First-principles data

r²SCAN gives ZrTa3B4 (Pmm2) a states at the Fermi level per eV per atom of its element (Zr 4d) of 0.33, a states at the Fermi level per eV per atom of its element (Ta 5d) of 0.38 and a states at the Fermi level per eV per atom of its element (B 2p) of 0.046.
r²SCAN predicts that GdRh (Pm-3m) has a states at the Fermi level per eV per atom of its element (Gd 5d) of 0.27, a states at the Fermi level per eV per atom of its element (Gd 4f) of 0.009 and a states at the Fermi level per eV per atom of its element (Rh 4d) of 0.41.
r²SCAN gives Sr2IrInC (P4/mmm) a states at the Fermi level per eV per atom of its element (Sr 4d) of 0.30, a states at the Fermi level per eV per atom of its element (Ir 5d) of 0.30, a states at the Fermi level per eV per atom of its element (In 5s) of 0.028, a states at the Fermi level per eV per atom of its element (In 5p) of 0.72 and a states at the Fermi level per eV per atom of its element (C 2p) of 0.19.
r²SCAN gives orthorhombic Pd2CoTe2 (Ibam) a states at the Fermi level per eV per atom of its element (Co 3d) of 0.70, a states at the Fermi level per eV per atom of its element (Pd 4d) of 0.24, a states at the Fermi level per eV per atom of its element (Te 5s) of 0.033 and a states at the Fermi level per eV per atom of its element (Te 5p) of 0.29.